Simulation summary

When copper replacing gold (next to 6 Al) in Al5Au5Sr2 (Pmmm, No. 47) (1/10 substitution) is calculated with r2SCAN+SOC, the DOS within ~0.4 eV of EF is 0.354 states/eV per atom. When AuMn3N (P-4m2, No. 115) (+1.5% biaxial strain parallel to (110)) is calculated with DFT (r2SCAN), the DOS within ~0.4 eV of EF is 0.409 states/eV per atom, the maximum local spin moment is 3.843 μ_B, the strain energy per atom is 4.221 meV/atom and the average of the two in-plane principal stresses (tension taken as positive) is 3.480 GPa. We ran SCAN+rVV10 on InSr2BaO (P4/mmm, No. 123) and found that its DOS within ~0.4 eV of EF is 0.652 states/eV per atom. We ran MS1 on zirconium replacing niobium in NbTaHf (P3m1, No. 156) (1/9 substitution) and found that its DOS within ~0.4 eV of EF is 1.228 states/eV per atom.